Simulation summary

- VNiP2S6 in C2: rVV10 (remark: another spin order may be lower) magnetic moment 1.0 μB/formula unit
- WTl₂KF₆ in P2₁/c: r²SCAN+U magnetic moment 3.0 μB/formula unit
- V₄CdHgO₁₂ in P-1: r2SCAN total spin moment per formula unit 0.00 μB
- Co₃Fe₁₃ in P4/mmm: r2SCAN net magnetic moment 39.7 μB per formula unit
- AgSb2O6 in C2/m: r2SCAN net moment per formula unit 0.00 μB
- Ni₂AgLiO₄ in P2/m: WC (remark: another spin order may be lower) M_tot 1.47 μB per formula unit
- LiSbSBr₂ in Cmcm: r²SCAN+rVV10 total magnetic moment per formula unit 0.00 μB
- AuCsO in Cmcm: r2SCAN total spin moment 0.00 μB per formula unit